r2SCAN run on TaVSn in Imma finished: conventional cell volume = 209.1 Å³, number of formula units Z = 4
rSCAN run on Sn2ZrTiO6 in P4mm finished: cell volume (10 atoms) = 136.5 Å³
SevenNet-l3i5 (machine-learned potential) run on Y2CuO4 in Cmce finished: unit-cell volume = 361.2 Å³, number of formula units Z = 4
PBEsol run on MgZn2O3 in Cc finished: unit cell volume (Z = 4) = 284.5 Å³, volume per atom = 11.85 Å³